{"compound": "Tl3IBr2", "space_group": "P-3m1", "method": "r2SCAN shifted to the HSE06 gap + spin-orbit coupling", "calculated offset of the absorption onset above the band gap [eV]": 0.06, "photon energy hν at the 10 per micron onset of direct absorption [eV]": 3.14, "589 nm absorption coefficient due to k-conserving transitions [per μm]": 0.00, "theoretical maximum power conversion efficiency of a 0.5 μm thick solar cell from direct absorption [%]": 14.5}
{"compound": "SrSnB2S6", "space_group": "R-3", "method": "r2SCAN shifted to the HSE06 gap", "calculated offset of the absorption onset above the band gap [eV]": 0.15, "photon energy hν at the 10 per micron onset of direct absorption [eV]": 2.67, "589 nm absorption coefficient due to k-conserving transitions [per μm]": 0.00, "theoretical maximum power conversion efficiency of a 0.5 μm thick solar cell from direct absorption [%]": 17.3}
{"compound": "RbYPo2", "space_group": "R-3m", "method": "r2SCAN shifted to the HSE06 gap + spin-orbit coupling", "calculated offset of the absorption onset above the band gap [eV]": 0.75, "photon energy hν at the 10 per micron onset of direct absorption [eV]": 1.94, "589 nm absorption coefficient due to k-conserving transitions [per μm]": 26, "theoretical maximum power conversion efficiency of a 0.5 μm thick solar cell from direct absorption [%]": 13.6}
{"compound": "C30H30N4O8", "space_group": "P-1", "method": "r2SCAN+rVV10 shifted to the HSE06 gap", "calculated offset of the absorption onset above the band gap [eV]": 0.01, "photon energy hν at the 10 per micron onset of direct absorption [eV]": 3.82, "589 nm absorption coefficient due to k-conserving transitions [per μm]": 0.00, "theoretical maximum power conversion efficiency of a 0.5 μm thick solar cell from direct absorption [%]": 9.3}
{"compound": "Y2TiTe4", "space_group": "C2/m", "method": "r2SCAN+rVV10 shifted to the HSE06 gap", "calculated offset of the absorption onset above the band gap [eV]": 0.38, "photon energy hν at the 10 per micron onset of direct absorption [eV]": 1.73, "589 nm absorption coefficient due to k-conserving transitions [per μm]": 24, "theoretical maximum power conversion efficiency of a 0.5 μm thick solar cell from direct absorption [%]": 21.6}
{"compound": "Cs2Rb2CdSb2", "space_group": "R-3m", "method": "r2SCAN+rVV10 shifted to the HSE06 gap", "calculated offset of the absorption onset above the band gap [eV]": 0.74, "photon energy hν at the 10 per micron onset of direct absorption [eV]": 2.28, "589 nm absorption coefficient due to k-conserving transitions [per μm]": 3.0, "theoretical maximum power conversion efficiency of a 0.5 μm thick solar cell from direct absorption [%]": 14.7}
{"compound": "MnGa2WO8", "space_group": "Cmmm", "method": "r2SCAN+U shifted to the HSE06 gap", "calculated offset of the absorption onset above the band gap [eV]": 0.67, "photon energy hν at the 10 per micron onset of direct absorption [eV]": 3.50, "589 nm absorption coefficient due to k-conserving transitions [per μm]": 0.00, "theoretical maximum power conversion efficiency of a 0.5 μm thick solar cell from direct absorption [%]": 4.2}
{"compound": "FeTiO3", "space_group": "P1", "method": "r2SCAN+U shifted to the HSE06 gap", "calculated offset of the absorption onset above the band gap [eV]": 0.07, "photon energy hν at the 10 per micron onset of direct absorption [eV]": 2.68, "589 nm absorption coefficient due to k-conserving transitions [per μm]": 0.00, "theoretical maximum power conversion efficiency of a 0.5 μm thick solar cell from direct absorption [%]": 10.7}
{"compound": "Rb2Te3", "space_group": "Immm", "method": "r2SCAN+rVV10 shifted to the HSE06 gap", "calculated offset of the absorption onset above the band gap [eV]": 0.63, "photon energy hν at the 10 per micron onset of direct absorption [eV]": 2.09, "589 nm absorption coefficient due to k-conserving transitions [per μm]": 12, "theoretical maximum power conversion efficiency of a 0.5 μm thick solar cell from direct absorption [%]": 15.3}
{"compound": "AlSiAsSe", "space_group": "P3m1", "method": "r2SCAN+rVV10 shifted to the HSE06 gap", "calculated offset of the absorption onset above the band gap [eV]": 1.02, "photon energy hν at the 10 per micron onset of direct absorption [eV]": 2.95, "589 nm absorption coefficient due to k-conserving transitions [per μm]": 0.00, "theoretical maximum power conversion efficiency of a 0.5 μm thick solar cell from direct absorption [%]": 7.2}
{"compound": "TlCeTeS", "space_group": "R3m", "method": "r2SCAN+rVV10 shifted to the HSE06 gap", "calculated offset of the absorption onset above the band gap [eV]": 0.79, "photon energy hν at the 10 per micron onset of direct absorption [eV]": 4.33, "589 nm absorption coefficient due to k-conserving transitions [per μm]": 0.00, "theoretical maximum power conversion efficiency of a 0.5 μm thick solar cell from direct absorption [%]": 3.7}
{"compound": "CaPb4Te5", "space_group": "I4/mmm", "method": "r2SCAN+rVV10 shifted to the HSE06 gap", "calculated offset of the absorption onset above the band gap [eV]": 0.08, "photon energy hν at the 10 per micron onset of direct absorption [eV]": 1.79, "589 nm absorption coefficient due to k-conserving transitions [per μm]": 46, "theoretical maximum power conversion efficiency of a 0.5 μm thick solar cell from direct absorption [%]": 29.8}
{"compound": "EuCd2I6", "space_group": "R-3m", "method": "r2SCAN+rVV10 shifted to the HSE06 gap", "calculated offset of the absorption onset above the band gap [eV]": 0.22, "photon energy hν at the 10 per micron onset of direct absorption [eV]": 5.21, "589 nm absorption coefficient due to k-conserving transitions [per μm]": 0.00, "theoretical maximum power conversion efficiency of a 0.5 μm thick solar cell from direct absorption [%]": 13.5}
{"compound": "Na3Sc3NpSe8", "space_group": "R-3m", "method": "r2SCAN+rVV10 shifted to the HSE06 gap", "calculated offset of the absorption onset above the band gap [eV]": 0.25, "photon energy hν at the 10 per micron onset of direct absorption [eV]": 2.96, "589 nm absorption coefficient due to k-conserving transitions [per μm]": 0.00, "theoretical maximum power conversion efficiency of a 0.5 μm thick solar cell from direct absorption [%]": 11.3}
{"compound": "HoPS", "space_group": "Pnma", "method": "r2SCAN shifted to the HSE06 gap", "remark": "4f levels left out", "calculated offset of the absorption onset above the band gap [eV]": 0.03, "photon energy hν at the 10 per micron onset of direct absorption [eV]": 2.39, "589 nm absorption coefficient due to k-conserving transitions [per μm]": 6.4, "theoretical maximum power conversion efficiency of a 0.5 μm thick solar cell from direct absorption [%]": 19.6}
{"compound": "Cs4AlSbCl12", "space_group": "P4/mmm", "method": "r2SCAN+rVV10 shifted to the HSE06 gap", "calculated offset of the absorption onset above the band gap [eV]": 0.31, "photon energy hν at the 10 per micron onset of direct absorption [eV]": 7.10, "589 nm absorption coefficient due to k-conserving transitions [per μm]": 0.90, "theoretical maximum power conversion efficiency of a 0.5 μm thick solar cell from direct absorption [%]": 15.2}
{"compound": "K2Ag2HfTe4", "space_group": "C222", "method": "r2SCAN+rVV10 shifted to the HSE06 gap", "calculated offset of the absorption onset above the band gap [eV]": 0.50, "photon energy hν at the 10 per micron onset of direct absorption [eV]": 2.89, "589 nm absorption coefficient due to k-conserving transitions [per μm]": 0.00, "theoretical maximum power conversion efficiency of a 0.5 μm thick solar cell from direct absorption [%]": 12.3}
{"compound": "Li2Tl2US4", "space_group": "C2/m", "method": "r2SCAN shifted to the HSE06 gap", "calculated offset of the absorption onset above the band gap [eV]": 0.38, "photon energy hν at the 10 per micron onset of direct absorption [eV]": 2.90, "589 nm absorption coefficient due to k-conserving transitions [per μm]": 0.00, "theoretical maximum power conversion efficiency of a 0.5 μm thick solar cell from direct absorption [%]": 9.0}
{"compound": "GdCu2O4", "space_group": "C2/c", "method": "r2SCAN shifted to the HSE06 gap", "calculated offset of the absorption onset above the band gap [eV]": 0.05, "photon energy hν at the 10 per micron onset of direct absorption [eV]": 1.91, "589 nm absorption coefficient due to k-conserving transitions [per μm]": 18, "theoretical maximum power conversion efficiency of a 0.5 μm thick solar cell from direct absorption [%]": 21.7}
{"compound": "Rb2Ag2HfTe4", "space_group": "C222", "method": "r2SCAN+rVV10 shifted to the HSE06 gap", "calculated offset of the absorption onset above the band gap [eV]": 0.56, "photon energy hν at the 10 per micron onset of direct absorption [eV]": 2.93, "589 nm absorption coefficient due to k-conserving transitions [per μm]": 0.00, "theoretical maximum power conversion efficiency of a 0.5 μm thick solar cell from direct absorption [%]": 9.7}
{"compound": "Tl3TmSc2Te6", "space_group": "C2/m", "method": "r2SCAN+rVV10 shifted to the HSE06 gap", "remark": "4f levels left out", "calculated offset of the absorption onset above the band gap [eV]": 1.10, "photon energy hν at the 10 per micron onset of direct absorption [eV]": 2.28, "589 nm absorption coefficient due to k-conserving transitions [per μm]": 2.2, "theoretical maximum power conversion efficiency of a 0.5 μm thick solar cell from direct absorption [%]": 8.2}
{"compound": "LaAcFeN3", "space_group": "P21/m", "method": "r2SCAN shifted to the HSE06 gap", "calculated offset of the absorption onset above the band gap [eV]": 0.37, "photon energy hν at the 10 per micron onset of direct absorption [eV]": 2.01, "589 nm absorption coefficient due to k-conserving transitions [per μm]": 15, "theoretical maximum power conversion efficiency of a 0.5 μm thick solar cell from direct absorption [%]": 22.2}
{"compound": "Tl2La2PaS6", "space_group": "C2/m", "method": "r2SCAN+rVV10 shifted to the HSE06 gap", "calculated offset of the absorption onset above the band gap [eV]": 0.03, "photon energy hν at the 10 per micron onset of direct absorption [eV]": 2.23, "589 nm absorption coefficient due to k-conserving transitions [per μm]": 0.00, "theoretical maximum power conversion efficiency of a 0.5 μm thick solar cell from direct absorption [%]": 17.3}
{"compound": "K3AgU3S8", "space_group": "R-3m", "method": "r2SCAN+rVV10 shifted to the HSE06 gap", "calculated offset of the absorption onset above the band gap [eV]": 0.07, "photon energy hν at the 10 per micron onset of direct absorption [eV]": 2.23, "589 nm absorption coefficient due to k-conserving transitions [per μm]": 0.00, "theoretical maximum power conversion efficiency of a 0.5 μm thick solar cell from direct absorption [%]": 18.2}
{"compound": "K2UAs2Se6", "space_group": "P-1", "method": "r2SCAN+rVV10 shifted to the HSE06 gap", "calculated offset of the absorption onset above the band gap [eV]": 0.03, "photon energy hν at the 10 per micron onset of direct absorption [eV]": 3.42, "589 nm absorption coefficient due to k-conserving transitions [per μm]": 0.00, "theoretical maximum power conversion efficiency of a 0.5 μm thick solar cell from direct absorption [%]": 7.7}
{"compound": "RbNaOsCl6", "space_group": "C2", "method": "r2SCAN+rVV10 shifted to the HSE06 gap", "calculated offset of the absorption onset above the band gap [eV]": 0.01, "photon energy hν at the 10 per micron onset of direct absorption [eV]": 2.84, "589 nm absorption coefficient due to k-conserving transitions [per μm]": 0.033, "theoretical maximum power conversion efficiency of a 0.5 μm thick solar cell from direct absorption [%]": 10.3}
{"compound": "LiCdF4", "space_group": "P-1", "method": "r2SCAN shifted to the HSE06 gap", "calculated offset of the absorption onset above the band gap [eV]": 0.08, "photon energy hν at the 10 per micron onset of direct absorption [eV]": 2.94, "589 nm absorption coefficient due to k-conserving transitions [per μm]": 0.00, "theoretical maximum power conversion efficiency of a 0.5 μm thick solar cell from direct absorption [%]": 6.0}
{"compound": "BaPaZnP3", "space_group": "P21/m", "method": "r2SCAN+rVV10 shifted to the HSE06 gap", "calculated offset of the absorption onset above the band gap [eV]": 0.27, "photon energy hν at the 10 per micron onset of direct absorption [eV]": 1.90, "589 nm absorption coefficient due to k-conserving transitions [per μm]": 28, "theoretical maximum power conversion efficiency of a 0.5 μm thick solar cell from direct absorption [%]": 24.9}
{"compound": "LaCuO3", "space_group": "P21/c", "method": "r2SCAN shifted to the HSE06 gap", "calculated offset of the absorption onset above the band gap [eV]": 0.02, "photon energy hν at the 10 per micron onset of direct absorption [eV]": 2.83, "589 nm absorption coefficient due to k-conserving transitions [per μm]": 0.00, "theoretical maximum power conversion efficiency of a 0.5 μm thick solar cell from direct absorption [%]": 8.6}
{"compound": "Bi2CdS4", "space_group": "C2/m", "method": "r2SCAN shifted to the HSE06 gap + spin-orbit coupling", "calculated offset of the absorption onset above the band gap [eV]": 0.21, "photon energy hν at the 10 per micron onset of direct absorption [eV]": 2.09, "589 nm absorption coefficient due to k-conserving transitions [per μm]": 11, "theoretical maximum power conversion efficiency of a 0.5 μm thick solar cell from direct absorption [%]": 24.1}
{"compound": "SrPuN2", "space_group": "R-3m", "method": "r2SCAN shifted to the HSE06 gap", "calculated offset of the absorption onset above the band gap [eV]": 0.00, "photon energy hν at the 10 per micron onset of direct absorption [eV]": 1.87, "589 nm absorption coefficient due to k-conserving transitions [per μm]": 21, "theoretical maximum power conversion efficiency of a 0.5 μm thick solar cell from direct absorption [%]": 33.3}
{"compound": "LaNi2O4", "space_group": "C2/c", "method": "r2SCAN+U shifted to the HSE06 gap", "calculated offset of the absorption onset above the band gap [eV]": 0.26, "photon energy hν at the 10 per micron onset of direct absorption [eV]": 2.70, "589 nm absorption coefficient due to k-conserving transitions [per μm]": 0.33, "theoretical maximum power conversion efficiency of a 0.5 μm thick solar cell from direct absorption [%]": 15.7}